DFT results

Q: What does r2SCAN give for zirconium germanate (ZrGeO4) (space group I4_1/a) (+1.6% biaxial strain in the (100) plane)?
A: The lowest optical phonon at the zone centre (negative if imaginary) is 165.4 cm⁻¹.

Q: What does PET-MAD-S 1.6 (machine-learned potential) give for intermetallic Pt5Zn3 (space group R-3m)?
A: The lowest optical phonon at the zone centre (negative if imaginary) is 26.02 cm⁻¹.